DFT results

crystal & space group & theory & result \\
\hline
LiAgF5 & I-4 & r²SCAN & main component Vzz of the EFG tensor at Li 0.04 ×10²¹ V/m²; main component Vzz of the EFG tensor at Ag -10.1 ×10²¹ V/m²; η of the EFG at Ag 0.00 \\
CoTiTaO6 & P42nm & r2SCAN+U & main component Vzz of the EFG tensor at Co -2.59 ×10²¹ V/m²; η of the EFG at Co 0.57; Co quadrupolar coupling constant CQ (absolute value) 26.3 MHz; highest nuclear quadrupole resonance frequency of cobalt 5.45 MHz; main component Vzz of the EFG tensor at Ti 1.95 ×10²¹ V/m²; η of the EFG at Ti 0.82 \\
intermetallic Ru2HfGa & No. 123 & r²SCAN & Ru–Ga nearest-neighbor distance 2.70 Å; Ru–Hf nearest-neighbor distance 2.70 Å \\
intermetallic Ba3Au2In3 & No. 63 & r²SCAN & average Bader volume per Ba atom 30.6 Å^3; average Bader volume per Au atom 32.8 Å^3; average Bader volume per In atom 34.1 Å^3 \\